DFT results

MnSO4 (Pmn21) | r2SCAN+U | largest on-site spin moment (sphere-integrated): 4.27 μB | stabilization energy of the best altermagnetic state over the best competing magnetic state: -2.0 meV per magnetic atom [observed: MnSO4 (orthorhombic, Cmcm): ordered moment 4.8 μB (for Mn, 4.2 K)]
Sr3Ag4Au4 (Immm) | r2SCAN | average Bader charge of Sr: 1.45 e | average Bader charge of Ag: -0.23 e | average Bader charge of Au: -0.86 e